CrCl3 in Pm-3m, #221 by DFT (PBEsol) => cell volume V (4 atoms) 75.24 Å³, volume per atom 18.81 Å³
RbGeBr3 in R3m, #160 by optB86b-vdW => volume of the conventional unit cell (hexagonal axes, Z = 3) 500.1 Å³
Tl2CdZnF6 in Fm-3m, #225 by DFT (PBEsol) => unit cell volume (40 atoms) 613.4 Å³
BaIn2 in Imma by hybrid DFT (HSE06) => unit cell volume (Z = 4) 391.0 Å³
chalcopyrite MgSiAs2 in I-42d, #122 by DFT (PBEsol) => cell volume V (16 atoms) 372.8 Å³
LaYPt4Sn2 in P-6m2 by DFT (r2SCAN) => unit-cell volume 169.1 Å³, number of formula units Z 1, volume per atom 21.14 Å³
SiSbSe3 in R-3, #148 by r2SCAN+D3(BJ) => unit cell volume (hexagonal axes) 790.5 Å³, number of atoms in the cell 30
In4SbSe3 in I4/mmm, #139 by r2SCAN+rVV10 => conventional cell volume 406.2 Å³, number of formula units Z 2
BaPdC2O6 in R-3m by MACE-MPA-0 (machine-learned potential) => cell volume (hexagonal axes, Z = 3) 419.5 Å³
Ga2Te4Se in C2/m, #12 by rVV10 => volume of the unit cell (Z = 2) 440.6 Å³, volume per atom 31.47 Å³
Cd3P2 in Pn-3m by PET-OMat-S (machine-learned potential) => conventional cell volume (Z = 2) 247.2 Å³
AgAuRe2O8 in I-4, #82 by MACE-MPA-0+D3(BJ) (machine-learned potential) (remark: doubtful: it relaxed to a cell whose proportions differ from the given one's by over 8%) => cell volume 352.0 Å³, number of atoms in the cell 24
SnGeSe2 in Cmc21, #36 by rev-vdW-DF2 => volume of the conventional unit cell 413.2 Å³, number of atoms in the cell 16
Zr3Ta3Mo2Si4 in Amm2 by DFT (PBEsol) => unit cell volume (Z = 2) 393.3 Å³
Nb2Cr3Mo in R-3m, #166 by SevenNet-0 (machine-learned potential) => cell volume V (hexagonal axes, 18 atoms) 266.3 Å³
C10H6As4O4 in Fmmm, #69 by DFT (LDA) => cell volume 1287 Å³, number of formula units Z 4, volume per atom 13.41 Å³
NiAgSn2 in P21/m by hybrid DFT (HSE06) => unit-cell volume 153.7 Å³, number of atoms in the cell 8, volume per atom 19.21 Å³
VSi in P213 by DFT (r2SCAN) => unit-cell volume 104.6 Å³, number of atoms in the cell 8
CaRh2S6 in P-31m, #162 by PET-OMAD-S (machine-learned potential) => unit cell volume 163.2 Å³, number of atoms in the cell 9, volume per atom 18.13 Å³
HfCoRhAl in F-43m, #216 by DFT (r2SCAN) => cell volume 234.4 Å³, number of formula units Z 4, volume per atom 14.65 Å³
SrCa3Pd4 in P4/mmm, #123 by MACE-MPA-0 (machine-learned potential) => volume of the unit cell (8 atoms) 183.4 Å³
ScPt5Si in P4/mmm, #123 by SOGGA => unit-cell volume 106.8 Å³, number of atoms in the cell 7
LiSc3 in Immm by DFT (PBEsol) => volume of the conventional unit cell 174.3 Å³, number of atoms in the cell 8
Cd2STe in Cm, #8 by DFT (PBEsol) => cell volume V 191.7 Å³, number of atoms in the cell 8, volume per atom 23.97 Å³
C6H6LiNO4 in P21/c, #14 by r2SCAN+rVV10 => unit-cell volume (72 atoms) 666.7 Å³
SnPtS2Se2 in P3m1, #156 by PBE+D3(BJ) => unit cell volume (Z = 2) 263.0 Å³, volume per atom 21.91 Å³
HfTi3C4 in R-3m, #166 by DFT (r2SCAN) => volume of the conventional unit cell (hexagonal axes, 24 atoms) 257.8 Å³, volume per atom 10.74 Å³
NaScTi2O6 in P312 by PBE0 => volume of the unit cell (10 atoms) 139.3 Å³
Bi4TeSe3S2 in Cm, #8 by HSE06+D3 => conventional cell volume 580.4 Å³, number of formula units Z 2
hcp Ag in P63/mmc, #194 by EAM (force field) => cell volume (2 atoms) 34.20 Å³, volume per atom 17.10 Å³
hcp Lu by SevenNet-l3i5 (machine-learned potential) => cell volume V (2 atoms) 59.08 Å³, volume per atom 29.54 Å³
MgZnO2 in P-6m2 by CHGNet 0.3.0 (machine-learned potential) => cell volume V 46.39 Å³, number of formula units Z 1